Calculated properties

When SrNb4O6 [P4/mmm] is calculated with DFT (r2SCAN), the signed spin polarisation of the current (majority +, minority −) is 0.00 %, the lowest Drude plasma frequency in any crystal direction is 0.56 eV, the ħω_p (largest principal component) is 3.71 eV, the product of bulk resistivity and electron mean free path is 26.6 10⁻¹⁶ Ω m², the resistivity–mean free path product along the most favorable axis is 18.0 10⁻¹⁶ Ω m² and the worst-axis ρλ product is 562.7 10⁻¹⁶ Ω m². When Mg3AuGa3 [C2/m] is calculated with DFT (r2SCAN), the signed spin polarisation of the current (majority +, minority −) is 0.00 %, the lowest Drude plasma frequency in any crystal direction is 3.95 eV, the ħω_p (largest principal component) is 7.02 eV, the product of bulk resistivity and electron mean free path is 16.4 10⁻¹⁶ Ω m², the resistivity–mean free path product along the most favorable axis is 10.4 10⁻¹⁶ Ω m² and the worst-axis ρλ product is 25.9 10⁻¹⁶ Ω m².